Simulation summary

Zn2In2Sn (P2/m, No. 10); r2SCAN meta-GGA; interband ε2 (3 eV) 6.2; interband ε2 (5 eV) 1.5
ThOSe (thorium oxyselenide) (P4/nmm, No. 129); r²SCAN+rVV10; shear modulus 67 GPa; Young's modulus 171 GPa
Rb3WF6 (P4/mnc, No. 128); r²SCAN+U; electron density of states mass 0.32 m_e; effective density of conduction states at 300 K 4.6e+18 per cm³; distance to the next conduction band of its spin 1.46 eV; distance to the conduction bottom of the other spin 0.27 eV; hole mass 34 m_e; hole density of states mass 22 m_e
Mn5GeSi2 (Amm2, No. 38); r2SCAN meta-GGA; mean Bader charge (Mn) 0.41 e; mean Bader charge (Ge) -0.72 e; mean Bader charge (Si) -0.67 e
AgGa2Si2As5 (P21, No. 4); r2SCAN meta-GGA; bulk modulus 73 GPa
B2NAs (P-4m2, No. 115); QSGW; calculated band gap 1.0 eV
BiGaO3 (Pnma, No. 62); r²SCAN+U+rVV10; density 9.38 g/cm³; energy above competing phases 47 meV/atom
Ga8As7P (F-43m, No. 216), P_i, defect formation energy minimized over growth conditions; r²SCAN with HSE06 band edges; formation energy with Fermi level in mid gap 3.29 eV
ScZn2Al3 (P6/mmm, No. 191); PET-OMat-S (machine-learned potential); bulk modulus 75 GPa
La3RuN (Pnma); r2SCAN meta-GGA; permittivity at 633 nm (ε1) 4.2; permittivity at 633 nm (ε2) 19
CaTi(SO4)3 (R3c, No. 161); r²SCAN shifted to the HSE06 gap; refractive index at long wavelengths 1.69; electronic permittivity 2.86; refractive index at 589 nm 1.74; birefringence at long wavelengths 0.006; birefringence at 589 nm 0.007; Abbe number 21
LiAc3Fe2O9 (P-3m1, No. 164); HSE06 hybrid DFT; calculated gap of one spin 3.10 eV
a-As–Te–Se (50 at.% As, 40 at.% Te and 10 at.% Se); r²SCAN+rVV10 (remark: a learned potential made the glass); density 5.240 g/cm³; Young's modulus 20.952 GPa; mean coordination 2.543; mean bond length 2.593 Å; formation energy 0.093 eV/atom
NH4Eu(SO4)2 (P21/c); HSE06 hybrid DFT; calculated band gap 2.8 eV
2H-MoS2 (P63/mmc), Ba on Mo's site, in the growth that favours it most; r²SCAN+rVV10 with HSE06 band edges (remark: further charges may be stable); formation energy with Fermi level in mid gap 7.71 eV
Fe5Ni7 (113) surface (P4/mmm, No. 123); r2SCAN meta-GGA; work function 5.0 eV
LaRh3SnB (Cmcm, No. 63); r2SCAN meta-GGA; reflectance (450 nm) 47 %; reflectance (550 nm) 49 %; reflectance (633 nm) 51 %; reflectance (650 nm) 50 %
CaIn2Te4 (I4/m, No. 87); r²SCAN+rVV10; electron density of states mass 0.30 m_e; effective density of conduction states at 300 K 4.1e+18 per cm³; distance to the next conduction band 1.63 eV; hole mass 0.53 m_e; hole density of states mass 1.1 m_e; effective density of valence states at 300 K 2.8e+19 per cm³
Au3Ag4 (Immm, No. 71); EAM (force field); volume 17 Å³ per atom
ScIrSi (Pnma); r2SCAN meta-GGA; states at the Fermi level 0.26 per eV per atom
Li2UGeTe4 (P2/m, No. 10); r²SCAN+rVV10; distance to the next valence band of its spin 0.25 eV
CaSeO4 (calcium selenate) (I41/a, No. 88), holes; HSE06 + SOC (remark: The holes are so heavy that they may hop rather than move in bands, which the calculation assumes); Seebeck coefficient at 600 K (doping 1e+18 per cm³) 861 μV/K; Seebeck coefficient at 600 K (doping 1e+19 per cm³) 663 μV/K; Seebeck coefficient at 600 K (doping 1e+20 per cm³) 464 μV/K; Seebeck coefficient at 600 K (doping 1e+21 per cm³) 265 μV/K
Gd3NiAlS7 (P63, No. 173); r²SCAN and HSE06; static dielectric constant 15
KV3O6(SeO3)2 (P63, No. 173); r2SCAN meta-GGA; shear modulus 20.2 GPa; Young's modulus 50.0 GPa; Poisson ratio 0.24; density 3.57 g/cm³; hydrostatic bulk modulus 25.8 GPa; universal anisotropy index 1.2
PtSn4 on AlAs(110); r2SCAN meta-GGA; interface energy 0.90 J/m²
Sr3CaMnO6 (R-3c, No. 167); r²SCAN+U; rms displacement along one axis at 0 K (Sr) 0.038 Å; rms displacement along one axis at 0 K (Ca) 0.044 Å; rms displacement along one axis at 0 K (Mn) 0.035 Å; rms displacement along one axis at 0 K (O) 0.056 Å
SrRuTeO6 (P312, No. 149), at T = 600 K; r2SCAN meta-GGA; lattice thermal conductivity 2.6 W/(m K); isotopically pure lattice thermal conductivity 2.6 W/(m K); lattice thermal conductivity in 100 nm grains 2.2 W/(m K); lattice thermal diffusivity 0.96 mm²/s; isochoric heat capacity 2.70 MJ/(m³ K); heat capacity weighted anharmonic linewidth percent of frequency 5.4
Al6(BO3)5F3 (P63/m), electrons; HSE06 + SOC; Seebeck coefficient at 900 K (doping 1e+18 per cm³) -564 μV/K; Seebeck coefficient at 900 K (doping 1e+19 per cm³) -367 μV/K; Seebeck coefficient at 900 K (doping 1e+20 per cm³) -179 μV/K
YAg2Ga2 (I4/mmm, No. 139); r2SCAN meta-GGA; lattice constant a 4.267 Å; lattice constant c 10.74 Å; density 7.546 g/cm³; mean distance to the nearest neighbour 2.645 Å
CrCoRu2 (P4/mmm, No. 123); r2SCAN meta-GGA; resistivity times mean free path along worst axis 7.99 ×10⁻¹⁶ Ω m²; spin polarisation of current -11 %
BeSe (beryllium selenide) (P42/mnm, No. 136); r2SCAN meta-GGA; electron effective mass 0.46 electron masses
FeBON (P4/nmm, No. 129); r2SCAN meta-GGA; interband ε2 (0.5 eV) 8.7; interband ε2 (0.75 eV) 8.0; interband ε2 (1 eV) 9.2; interband ε2 (1.25 eV) 11; interband ε2 (1.5 eV) 16; interband ε2 (2 eV) 6.4